DFT results

NbMo2WSe8 in P3m1 by vdW-DF2 → unit cell volume (12 atoms) 286.5 Å³
L10 titanium monoaluminide by DFT (PBEsol) → volume of the conventional unit cell (2 atoms) 31.56 Å³
Ga3BSe6 in P31m by r2SCAN+rVV10 → cell volume (Z = 1) 246.6 Å³, volume per atom 24.66 Å³
rock-salt strontium polonide by PET-MAD-S 1.6 (machine-learned potential) → unit cell volume (Z = 4) 316.9 Å³
dicobalt phosphide in Fm-3m by hybrid DFT (HSE06) → volume of the conventional unit cell 130.2 Å³, number of atoms in the cell 12
FeMnYO4 in C2/m by DFT (r2SCAN) → cell volume (Z = 4) 352.5 Å³
Zn2MnP2 in P-3m1 by r2SCAN+rVV10 → unit cell volume (Z = 1) 83.20 Å³
Fe6GaGe in P4/mmm by DFT (PBEsol) → unit cell volume (8 atoms) 92.86 Å³